formula	symmetry	functional	result
In2WO6	P321	r2SCANh	unit-cell volume (Z = 3) 328.3 Å³
Ba2 Ir1 Rh1	R3m	r2SCAN+rVV10	unit-cell volume (hexagonal axes) 425.2 Å³; number of atoms in the cell 12
beta-KBiS2	-	GGA-PBEsol	unit-cell volume (hexagonal axes) 318.8 Å³; number of formula units Z 3; volume per atom 26.57 Å³
Ba1 Ca3 Cu2 Pt6	R3m	r²SCAN	unit-cell volume (hexagonal axes) 674.7 Å³; number of formula units Z 3
ordered Cd0.5Hg0.5S0.5Se0.5	P3m1	GGA-PBEsol	unit-cell volume (4 atoms) 107.5 Å³; volume per atom 26.87 Å³
Ba10 Ni5 O17	Immm	r²SCAN	unit-cell volume (Z = 2) 1025 Å³
Ni14PdCu	Amm2	r²SCAN	unit-cell volume 350.4 Å³; number of formula units Z 2
Sb4O3	R-3m	rev-vdW-DF2	unit-cell volume (hexagonal axes, 21 atoms) 412.9 Å³
Ca6 Ge1 Zn5	Cmmm	r²SCAN	unit-cell volume (Z = 2) 580.3 Å³
Mg1 S3 Te1 Zn3	P3m1	PET-MAD-S 1.6 (machine-learned potential)	unit-cell volume 180.1 Å³; number of formula units Z 1
half-Heusler TiCoSb	-	r²SCAN	unit-cell volume (Z = 4) 200.8 Å³
Al1 Cu12 Ni1 Ti2	Fmm2	GGA-PBEsol	unit-cell volume (64 atoms) 767.5 Å³